Calculated properties

## CaCoZnP (space group P4/nmm)
DFT-r2SCAN results
average net Bader charge per Ca atom: 1.37 e
average net Bader charge per Co atom: 0.06 e
average net Bader charge per Zn atom: -0.44 e
average net Bader charge per P atom: -0.99 e

## C6H16BrN (space group P21)
r²SCAN+rVV10 results
average net Bader charge per C atom: 0.08 e
average net Bader charge per H atom: 0.09 e
average net Bader charge per N atom: -1.10 e
average net Bader charge per Br atom: -0.74 e

## RbAuTe (space group Pmma)
r²SCAN+rVV10 results
average net Bader charge per Rb atom: 0.80 e
average net Bader charge per Au atom: -0.34 e
average net Bader charge per Te atom: -0.46 e

## BaYPd2 (space group P4/mmm)
DFT-r2SCAN results
average net Bader charge per Ba atom: 1.09 e
average net Bader charge per Y atom: 1.69 e
average net Bader charge per Pd atom: -1.39 e

## Dy5Ru19P12 (space group P-62m)
DFT-r2SCAN results
average net Bader charge per Dy atom: 1.67 e
average net Bader charge per Ru atom: -0.18 e
average net Bader charge per P atom: -0.41 e

## type-I clathrate Sn
DFT-r2SCAN results
average net Bader charge per Sn atom: 0.00 e

## Sr5Sb4 (space group Cmce)
r²SCAN+rVV10 results
average net Bader charge per Sr atom: 1.38 e
average net Bader charge per Sb atom: -1.73 e

## La3YIn (space group Cmcm)
DFT-r2SCAN results
average net Bader charge per La atom: 0.35 e
average net Bader charge per Y atom: 0.75 e
average net Bader charge per In atom: -1.80 e

## La2NiZn5 (space group Cmcm)
DFT-r2SCAN results
average net Bader charge per La atom: 1.39 e
average net Bader charge per Ni atom: -0.90 e
average net Bader charge per Zn atom: -0.38 e

## Sc3B5O12 (space group Pmna)
DFT-r2SCAN results
average net Bader charge per Sc atom: 2.15 e
average net Bader charge per B atom: 2.44 e
average net Bader charge per O atom: -1.55 e

## Sc2WRu3 (space group P-3m1)
DFT-r2SCAN results
average net Bader charge per Sc atom: 1.53 e
average net Bader charge per W atom: 0.50 e
average net Bader charge per Ru atom: -1.19 e

## Cd2GeSiAs4 (space group I-4)
r²SCAN+rVV10 results
average net Bader charge per Cd atom: 0.56 e
average net Bader charge per Ge atom: 0.55 e
average net Bader charge per Si atom: 1.38 e
average net Bader charge per As atom: -0.76 e